DFT results

We ran r²SCAN on RbVO(SO4)2 (space group P2_12_12_1) and found that its elastic constant (C11) is 115 GPa, its elastic constant (C12) is 20.3 GPa, its elastic constant (C13) is 26.2 GPa, its elastic constant (C22) is 38.7 GPa, its elastic constant (C23) is 14.9 GPa and its elastic constant (C33) is 26.6 GPa.

We ran r2SCAN+rVV10 with HSE06 band edges on a Co2FeAl(111)/BaMg2Sb2(0001) stack (remark: this method failed a lab check: a barrier's change between two metals on one substrate) and found that its electron barrier is 0.332 eV and its hole barrier is 0.834 eV.

When holes in Ca4BiSbO (space group I4mm) is calculated with r2SCAN + SOC (remark: The undoped crystal's own electrons and holes change the coefficient by 10 μV/K or more up to 10¹⁸ per cm³ at 900 K, and the second set's often at heavier doping and lower temperature too. Those values hang on the gap, and on giving electrons and holes the same relaxation time. r2SCAN usually makes a gap too narrow. HSE06 gives these bands a gap of 1.09 eV), the Seebeck coefficient at 900 K (doping 1e+18 per cm³) is 518 μV/K, the Seebeck coefficient at 900 K (doping 1e+19 per cm³) is 365 μV/K, the Seebeck coefficient at 900 K (doping 1e+20 per cm³) is 186 μV/K and the Seebeck coefficient at 900 K (doping 1e+21 per cm³) is 58 μV/K.

When V3Te2 (vanadium telluride) (space group I4/mmm) is calculated with r2SCAN+rVV10, the net moment is 0.17 μB/atom.